Calculated properties

## Al2AgMg2 (C2/m)
r2SCAN meta-GGA results
conventional cell volume (10 atoms): 184.9 Å³

## Al8Mo (I4/mmm)
r2SCAN meta-GGA results
conventional cell volume: 281.1 Å³
number of formula units Z: 2
volume per atom: 15.62 Å³

## CaPtP (Pmc21)
r2SCAN+D3(BJ) results
unit cell volume: 232.2 Å³
number of formula units Z: 4

## CdCu2SiS2Se2 (Fmm2)
PBEsol+D3 results
volume of the unit cell (Z = 4): 643.0 Å³

## NiRhMnHf (P-42m)
DFT (PBEsol) results
volume of the unit cell (Z = 4): 230.5 Å³

## MnHfB4 (P6/mmm)
r2SCAN meta-GGA results
volume of the unit cell: 53.16 Å³
number of formula units Z: 1

## LaAgSi2 (Cmcm)
SevenNet-0 (machine-learned potential) results
cell volume V (Z = 4): 328.9 Å³

## Pb2TiTaO6 (P4/mmm)
SevenNet-l3i5 (machine-learned potential) results
unit cell volume (10 atoms): 132.4 Å³

## GaBP2 (P-4m2)
PET-OMat-S (machine-learned potential) results
unit cell volume (4 atoms): 63.67 Å³

## Nb7Ta2 (C2/m)
r2SCAN+D3(BJ) results
cell volume V: 319.1 Å³
number of formula units Z: 2

## InAl7As5Bi3 (R3m)
PBE0+SOC results
volume of the conventional unit cell (hexagonal axes): 1282 Å³
number of atoms in the cell: 48

## vacancy-ordered double perovskite cesium hafnium bromide (Fm-3m)
PET-OMat-S (machine-learned potential) results
unit-cell volume (Z = 4): 1418 Å³

## BiLi3Br6 (P31m)
r2SCAN meta-GGA results
unit cell volume (Z = 1): 301.0 Å³
volume per atom: 30.10 Å³

## fcc copper
r2SCAN meta-GGA results
unit-cell volume: 45.94 Å³
number of atoms in the cell: 4

## MnNaHTe (P-6m2)
r2SCAN+rVV10 results
unit-cell volume: 76.96 Å³
number of formula units Z: 1

## Fe5O8 (C2/m)
r2SCAN meta-GGA results
unit cell volume (26 atoms): 279.2 Å³